Calculated properties

La₂Sc₂Ge₂H in I4/mmm; r2SCAN; ε1 at 633 nm 5.8; imaginary part of the relative permittivity at 633 nm 17
wurtzite-derived BeSiN₂, carbon atom occupying a nitrogen lattice site, 4a site at (0.08, 0.62, 0.37); r2SCAN with HSE06 band edges; ε(1+/0) − Ev 0.83 eV; Ec − ε(1+/0) 5.67 eV; ε(0/1-) − Ev 2.23 eV; Ec − ε(0/1-) 4.27 eV
Cd2SeTe in Pmm2; HSE06; theoretical smallest direct gap 1.340 eV
TiSnTe2 in R-3m; r2SCAN+rVV10; formation energy -0.48 eV/atom
Fe₄Rh in R3̄m; r2SCAN; mass density 8.71 g cm⁻³
ilmenite-type NiMnO₃(011̄2) slab, outermost layer O, subsurface O and Ni; r2SCAN+U; Δz of surface O (positive away from the slab center) -0.06 Å
Pt₅Si₄ in P3̄m1; r2SCAN; formation energy -0.55 eV/atom
amorphous HfO₂/Ta₂O₅/La₂O₃-doped Al₂O₃ (11.3 mol% HfO₂, 6.6 mol% Ta₂O₅ and 5.7 mol% La₂O₃); r2SCAN+rVV10 (remark: a learned potential made the glass; this method failed its lab check; its conductivities tend to be low); thermal conductivity (Allen-Feldman, 600 K) 1.41 W/(m·K)
Hf₃NiP₂ in Pnma; r2SCAN; DOS(EF) 0.44 per eV per atom
Sr2Pt7O18 in P-1; HSE06; theoretical band gap 0.64 eV
Ca₂PI in R3̄m; r2SCAN+rVV10 shifted to the HSE06 gap; long-wavelength refractive index 2.35; clamped-ion dielectric permittivity ε(∞) 5.51; real refractive index (589 nm) 2.55; long-wavelength Δn 0.006; optical anisotropy Δn (589 nm) 0.045; direct-transition absorption onset at α = 1 × 10⁴ cm⁻¹ 2.69 eV
WCrPt₁₄ in P4/mmm; r2SCAN; formation energy -0.19 eV/atom
Hf2ZrRu5B2 in P4/mbm; r2SCAN; 2p orbital population per B atom (occupied states) 2.4; centre of gravity of the occupied B 2p states with respect to the Fermi energy -4.05 eV
monolayer MoTe2 on NbS2; r2SCAN+rVV10; unrelaxed work of adhesion 0.367 J m⁻²; interlayer distance 3.418 Å; WF of the contact 6.297 eV; VL shift on addition of the two-dimensional layer -1.185 eV
RaCaBr₄ in C2/m; r2SCAN; Γ-point frequency of the computational cell's topmost phonon branch 169.6 cm⁻¹
Na2AgPuI6 in R3; r2SCAN+U; Pu spin moment magnitude (with SOC) 4.76 μB; total spin magnetic moment with spin-orbit coupling 4.86 μB per formula unit